{"compound": "V6WRu", "space_group": "P4/mmm", "method": "r2SCAN", "volume of the conventional unit cell (Z = 1) [Å³]": 108.4}
{"compound": "BiKrF7", "space_group": "P2_1/c", "method": "r2SCAN+rVV10", "cell volume V (Z = 4) [Å³]": 585.7}
{"compound": "WTiSi4", "space_group": "P4/nmm", "method": "HSE03", "unit cell volume [Å³]": 164.1, "number of formula units Z": 2, "volume per atom [Å³]": 13.68}
{"compound": "Mg2InGa", "space_group": "F222", "method": "PBEsol", "cell volume [Å³]": 331.3, "number of formula units Z": 4, "volume per atom [Å³]": 20.71}
{"compound": "Ac2MnO4", "space_group": "P4_2/ncm", "method": "r2SCAN", "unit cell volume [Å³]": 437.9, "number of formula units Z": 4}
{"compound": "Zr3NbP8", "space_group": "Pm", "method": "r2SCAN", "unit cell volume (Z = 1) [Å³]": 196.6}
{"compound": "ordered In0.5Ga0.25Al0.25Sb0.75As0.25", "space_group": "P1", "method": "MACE-MPA-0 (machine-learned potential)", "volume of the unit cell (8 atoms) [Å³]": 248.8, "volume per atom [Å³]": 31.10}
{"compound": "ordered Cd0.75Zn0.25Se0.25S0.25Te0.5", "space_group": "Cm", "method": "PBEsol", "unit-cell volume [Å³]": 456.1, "number of atoms in the cell": 16, "volume per atom [Å³]": 28.51}
{"compound": "MgScIrPt", "space_group": "F-43m", "method": "PBEsol", "unit cell volume [Å³]": 252.4, "number of formula units Z": 4}
{"compound": "CaSi (calcium monosilicide)", "space_group": "P2_12_12_1", "method": "r2SCAN", "unit-cell volume [Å³]": 378.1, "number of formula units Z": 8}
{"compound": "SrTl", "space_group": "Pm-3m", "method": "PBEsol+D3(BJ)", "conventional cell volume (Z = 1) [Å³]": 61.18}
{"compound": "rutile WO2", "space_group": "P42/mnm", "method": "PBEsol", "cell volume [Å³]": 66.02, "number of formula units Z": 2}
{"compound": "In2AlGaS2Se2", "space_group": "Pm", "method": "PET-MAD-S 1.6+D3(BJ) (machine-learned potential)", "volume of the conventional unit cell [Å³]": 202.8, "number of formula units Z": 1, "volume per atom [Å³]": 25.34}
{"compound": "WSTe", "space_group": "P-3m1", "method": "r2SCAN+D3(BJ)", "unit cell volume [Å³]": 129.0, "number of formula units Z": 2}
{"compound": "La4PTe2Se", "space_group": "P2/m", "method": "r2SCAN", "volume of the conventional unit cell (8 atoms) [Å³]": 249.1}
{"compound": "Ti2CdC MAX phase", "method": "SG4", "cell volume [Å³]": 116.7, "number of atoms in the cell": 8, "volume per atom [Å³]": 14.59}
{"compound": "K2Ba8O8(O2)", "space_group": "P1", "method": "r2SCAN+rVV10", "conventional cell volume (Z = 1) [Å³]": 421.8}
{"compound": "CsRbAu2Se2", "space_group": "Amm2", "method": "PBE", "unit cell volume [Å³]": 452.7, "number of formula units Z": 2, "volume per atom [Å³]": 37.73}
{"compound": "RbBrF6 (rubidium hexafluorobromate)", "space_group": "R-3m", "method": "rMS-RPBEl", "conventional cell volume (hexagonal axes) [Å³]": 493.1, "number of formula units Z": 3}
{"compound": "PdNiSn2", "space_group": "Pmc2_1", "method": "PBEsol", "volume of the conventional unit cell [Å³]": 141.5, "number of atoms in the cell": 8}
{"compound": "CdZn5Se6", "space_group": "P-4m2", "method": "PET-OMat-S (machine-learned potential)", "unit cell volume (Z = 1) [Å³]": 295.2}
{"compound": "ZrTaSn2Se8", "space_group": "P2/m", "method": "r2SCAN+D3(BJ)", "volume of the conventional unit cell [Å³]": 308.2, "number of formula units Z": 1}
{"compound": "BiSbP2O8", "space_group": "Pm", "method": "r2SCAN+D4", "unit cell volume (Z = 1) [Å³]": 160.5}
{"compound": "VW", "space_group": "Fd-3m", "method": "HISS", "cell volume V [Å³]": 229.2, "number of formula units Z": 8, "volume per atom [Å³]": 14.32}